Computed values

According to HSE06+D3(BJ), Zr3S2Se4 in P-3m1 has a calculated direct band gap of 1.719 eV.
According to r²SCAN, BaW2O4(PO4)2 in P21/c has a stiffness coefficient c46 of 0.3 GPa.
At the r²SCAN+rVV10 with HSE06 band edges level, Tm on Pb's site in rock-salt PbTe in Fm-3m (remark: further charges may be stable; 4f levels left out) shows a transition level ε(+/0) measured from the VBM of 1.15 eV and a transition level ε(+/0) measured down from the CBM of 0.00 eV.
At the r²SCAN shifted to the HSE06 gap level, LaPuO2Te in I4mm shows a refractive index in the long-wavelength limit of 2.45, an electronic dielectric constant of 5.98, a refractive index at 589 nm of 2.65, a zero-frequency electronic birefringence Δn(0) of 0.142, a birefringence Δn at 589 nm of 0.216 and an E_onset (direct absorption, α = 1/μm) of 2.39 eV.
At the r²SCAN level, amorphous Sn52In26Ga22 oxide (remark: a learned potential made the glass) shows a DC dielectric constant of 14.191.
At the DFT-LDA level, RbScS2 in R-3m (on the lattice of RbYS2) shows a min. optical phonon freq. at Γ (imag. as negative) of 77.64 cm^-1.
At the r²SCAN level, Hf4ZnGeC2 in P-6m2 shows a first-neighbor distance r(Hf–C) of 2.27 Å, a first-neighbor distance r(Hf–Ge) of 2.85 Å and a first-neighbor distance r(Hf–Zn) of 2.95 Å.
At the r²SCAN shifted to the HSE06 gap level, CdZn4Se5 in R3m shows a n(E ⊥ c) at 589 nm of 2.70 and a refractive index along the c axis at 589 nm of 2.75.
According to r²SCAN+rVV10, CsBiN in C2/m has a shortest N–N bond length of 1.12 Å, a first-neighbor distance r(Cs–N) of 3.17 Å and a shortest Bi–Bi bond length of 3.21 Å.
According to HSE06 + spin-orbit coupling, holes in TiNiGe in Pnma has a thermoelectric power at 600 K and a carrier density of 1e+18 cm⁻³ of -24 μV/K, a thermoelectric power at 600 K and a carrier density of 1e+19 cm⁻³ of -23 μV/K, a thermoelectric power at 600 K and a carrier density of 1e+20 cm⁻³ of -11 μV/K and a thermoelectric power at 600 K and a carrier density of 1e+21 cm⁻³ of 61 μV/K.
At the r²SCAN level, Ti5Nb3 in Pmm2 shows a 3d orbital population per Ti atom (occupied states) of 2.9, a DOS-weighted average of E − E_F over occupied Ti 3d states of -1.13 eV, a 4d orbital population per Nb atom (occupied states) of 4.5 and a DOS-weighted average of E − E_F over occupied Nb 4d states of -1.63 eV.
According to r²SCAN with HSE06's shift, amorphous Ta19.7Mg10Hf3.7O66.6 (remark: a learned potential made the glass) has a calculated optical band gap E_g from the Tauc plot of 4.767 eV and a refractive index at 633 nm of 2.025.
According to r²SCAN, Ta2AlC MAX phase in P63/mmc has an optical dielectric constant (real part, 633 nm) of 3.8 and an imaginary part of the dielectric function at 633 nm of 17.
According to r²SCAN, BaCu2O3 in Cmmm has a stiffness coefficient c44 of 18.0 GPa, a stiffness coefficient c55 of 34.6 GPa and a stiffness coefficient c66 of 83.5 GPa.
At the r²SCAN level, BaPtGe in P213 shows an absolute value of eQV_zz/h at the germanium nucleus of 46.5 MHz and a position of the highest-frequency peak in the germanium NQR spectrum of 7.75 MHz.
At the r²SCAN+rVV10 level, BiCu(CO3)2 in Pbcn shows an enthalpy of formation of -1.3 eV/atom.